Computed values

CuYGe (P63mc)
functional: AM05
cell volume per atom: 18.3 Å³/atom

K3Tm2SbTe6 (C2/m)
functional: r2SCAN+rVV10
cell volume per atom: 34.4 Å³/atom

SrAs2O6 (P-31m)
functional: SCAN
cell volume per atom: 12.4 Å³/atom

Fr2K4Fe2O5 (C2/m)
functional: r2SCAN+U
cell volume per atom: 21.6 Å³/atom

TiAl3-type Pd3In (I4/mmm), -1% biaxial strain in the (110) plane
functional: DFT-HSE06
cell volume per atom: 15.9 Å³/atom

BaAg2SiTe3Se (Cm)
functional: DFT-r2SCAN
cell volume per atom: 30.9 Å³/atom

Ag5Al3 (P3m1)
functional: EAM (force field)
cell volume per atom: 16.9 Å³/atom

Rb3NaU2S6 (C2/m)
functional: r2SCAN+rVV10
cell volume per atom: 27.7 Å³/atom

ordered Hg0.25Zn0.75Te (I-42m)
functional: DFT-r2SCAN
cell volume per atom: 30.1 Å³/atom

Mn2CoMg (F-43m)
functional: SOGGA
remark: not the ground state
cell volume per atom: 12.9 Å³/atom

Ca2Ni3As (R-3m)
functional: TM
cell volume per atom: 15.6 Å³/atom

LaSc2Ga2 (I4/mmm)
functional: PET-OMat-S (machine-learned potential)
cell volume per atom: 24.4 Å³/atom

CaLiAs (I4/mmm)
functional: DFT-HSE06
cell volume per atom: 21.9 Å³/atom

Ba3Pd2In9 (Immm)
functional: DFT-r2SCAN
cell volume per atom: 27.6 Å³/atom

Pd4Au3Ga (I4/mmm)
functional: DFT-r2SCAN
cell volume per atom: 15.8 Å³/atom

orthorhombic FeGaO3
functional: r2SCAN+U
cell volume per atom: 10.5 Å³/atom